Simulation summary

Crystal & Symmetry & System & Theory & Remark & Result \\
\hline
NaCl-type terbium antimonide & - & conduction-band electrons & r²SCAN+SOC & The undoped crystal's own electrons and holes change the coefficient by 10 μV/K or more up to 10²⁰ per cm³ at 300 K, up to 10²¹ at 600 K and up to 10²¹ at 900 K, and the second set's often at heavier doping and lower temperature too. Those values hang on the overlap, and on giving electrons and holes the same relaxation time. r2SCAN can close a real gap. In the DFT code and without spin-orbit coupling, HSE06 gives these bands no gap & thermoelectric power at 900 K and a carrier density of 1e+18 cm⁻³ -18 μV/K; thermoelectric power at 900 K and a carrier density of 1e+19 cm⁻³ -18 μV/K; thermoelectric power at 900 K and a carrier density of 1e+20 cm⁻³ -19 μV/K; thermoelectric power at 900 K and a carrier density of 1e+21 cm⁻³ -28 μV/K \\
Pb$_{2}$In$_{3}$PaSe$_{6}$ & C2/m & - & r²SCAN+rVV10 & - & average Bader volume of Pb 26.0 Å³; average Bader volume of In 28.8 Å³; average Bader volume of Pa 20.5 Å³; average Bader volume of Se 32.6 Å³ \\
In25Se24 & Cm & - & r²SCAN+rVV10 & - & theoretical density 5.49 g/cc; formation energy with respect to competing phases 56 meV per atom; cohesive energy per atom 3.26 eV atom⁻¹; total density of states (TDOS) at E$_{F}$ 0.14 per eV per atom \\
MgAg$_{2}$Al$_{2}$ & C2/m & at 3 GPa & r2SCAN & without LO-TO splitting & highest Γ-point phonon frequency 357 1/cm \\